Ga3Al3InP4Sb3 [Cm], +3% (001) biaxial strain, out-of-plane dimension fixed / r2SCAN / lowest optical phonon at the zone centre (negative if imaginary) 44.82 cm⁻¹
HgZnTe2 [P3m1] / HSE06 / lowest optical phonon at the zone centre (negative if imaginary) 20.62 cm⁻¹
Al4As3Sb [R3m] / GFN1-xTB (tight binding) / lowest optical phonon at the zone centre (negative if imaginary) -26.02 cm⁻¹
In3Pd2Ni [P-3m1], lattice fixed to that of Pd2PtIn3 / HSE06 / lowest optical phonon at the zone centre (negative if imaginary) 37.78 cm⁻¹
CuIn [P63/mmc], +1.5% uniaxial strain along [1-100] / PBEsol / lowest optical phonon at the zone centre (negative if imaginary) 106.0 cm⁻¹
SrCaRh4Sn4 [Cmmm], +3% uniaxial strain along [001], other dimensions held / PET-OMAD-S (machine-learned potential) / lowest optical phonon at the zone centre (negative if imaginary) 38.20 cm⁻¹
AlNb5 [Cmmm] / SevenNet-l3i5 (machine-learned potential) / lowest optical phonon at the zone centre (negative if imaginary) 70.39 cm⁻¹
ScSbSe [P4/nmm], +4.5% strain along [001], no Poisson relaxation / r2SCAN / lowest optical phonon at the zone centre (negative if imaginary) 46.79 cm⁻¹
D022 niobium trialuminide [I4/mmm], biaxially strained by -1.6% in the (110) plane / MACE-MPA-0 (machine-learned potential) / lowest optical phonon at the zone centre (negative if imaginary) 206.2 cm⁻¹
BiLaO2Se [P21/m], under uniaxial strain of +3% in the [001] direction / r2SCAN / lowest optical phonon at the zone centre (negative if imaginary) 58.88 cm⁻¹ / mean electronic relative permittivity 6.551 / long-wavelength refractive index (mean over directions) 2.560
LaBa3O4 [C2/m], biaxially strained by -4.5% in the (001) plane / SevenNet-0 (machine-learned potential) / lowest optical phonon at the zone centre (negative if imaginary) 44.76 cm⁻¹
ZnMg2STe2 [Imm2] / r2SCAN / lowest optical phonon at the zone centre (negative if imaginary) 48.77 cm⁻¹ / mean electronic relative permittivity 5.369 / long-wavelength refractive index (mean over directions) 2.317
Zn4ZrY [F-43m], lattice fixed to that of YZrAl4 / PBEsol / lowest optical phonon at the zone centre (negative if imaginary) 93.28 cm⁻¹
RuNbZrC [P-6m2] / PET-MAD-S 1.6 (machine-learned potential) / lowest optical phonon at the zone centre (negative if imaginary) 41.41 cm⁻¹
half-Heusler lithium zinc arsenide / LDA / lowest optical phonon at the zone centre (negative if imaginary) 188.9 cm⁻¹
BiSbAlS4Br [Cm] / MACE-MPA-0+D3(BJ) (machine-learned potential) / lowest optical phonon at the zone centre (negative if imaginary) 47.78 cm⁻¹
MnNb5 [Cmmm] / HSE06 / lowest optical phonon at the zone centre (negative if imaginary) 120.5 cm⁻¹
InTi2N [R-3m] / r2SCAN / lowest optical phonon at the zone centre (negative if imaginary) 105.2 cm⁻¹ / resistivity from phonons at 300 K (in the basal plane) 43.47 μΩ cm / resistivity from phonons at 300 K (along c) 39.58 μΩ cm / electron-phonon coupling constant λ 0.745 / electrons' mean free path at 300 K 5.564 nm
InPbSb2 [R-3m] / HSE06 / lowest optical phonon at the zone centre (negative if imaginary) 65.75 cm⁻¹
KCsH2I4 [I422], lattice fixed to that of CsRbH2I4 / PBEsol / lowest optical phonon at the zone centre (negative if imaginary) 16.67 cm⁻¹ / mean electronic relative permittivity 3.405 / long-wavelength refractive index (mean over directions) 1.845 / birefringence (extraordinary less ordinary index) -0.271
AlZnPd2 [P4/mmm] / PET-OMat-S (machine-learned potential) / lowest optical phonon at the zone centre (negative if imaginary) 96.84 cm⁻¹
CrB-type niobium monoboride, +3% [001]/[010] shear strain / PBEsol / lowest optical phonon at the zone centre (negative if imaginary) 227.6 cm⁻¹
MnCuGdGe2 [I-4m2], -3.6% (100) biaxial strain, out-of-plane dimension fixed / SevenNet-l3i5 (machine-learned potential) / lowest optical phonon at the zone centre (negative if imaginary) 96.31 cm⁻¹
MnSn4 [Im-3m] / r2SCAN / lowest optical phonon at the zone centre (negative if imaginary) 15.91 cm⁻¹
Au2Ge2BiSb [Pm], under uniaxial strain of +0.5% in the [001] direction / r2SCAN / lowest optical phonon at the zone centre (negative if imaginary) 38.39 cm⁻¹
strontia (SrO) [P42/mnm] / PBEsol / lowest optical phonon at the zone centre (negative if imaginary) 46.30 cm⁻¹
MoVP2 [Imm2] / PBEsol / lowest optical phonon at the zone centre (negative if imaginary) 200.4 cm⁻¹ / electron-phonon coupling constant λ 0.343 / electrons' mean free path at 300 K 6.503 nm
Al2ZnW [I-4m2], biaxially strained by -1% in the (001) plane / HSE06 / lowest optical phonon at the zone centre (negative if imaginary) 141.4 cm⁻¹
AuMnSb [P4/nmm] / r2SCAN (remark: not the ground state; doubtful) / lowest optical phonon at the zone centre (negative if imaginary) -33.23 cm⁻¹
Sc6BiAs2Se3 [C2/m] / r2SCAN / lowest optical phonon at the zone centre (negative if imaginary) 65.06 cm⁻¹
Mg2KGaS4 [I-42m], on the lattice of Mg2AgGaS4 / PBEsol / lowest optical phonon at the zone centre (negative if imaginary) -28.63 cm⁻¹ / mean electronic relative permittivity 4.366 / long-wavelength refractive index (mean over directions) 2.090 / birefringence (extraordinary less ordinary index) 0.082
Hg3CdTe4 [P-4m2], lattice fixed to that of MgHg3Te4 / PET-MAD-S 1.6 (machine-learned potential) / lowest optical phonon at the zone centre (negative if imaginary) 13.62 cm⁻¹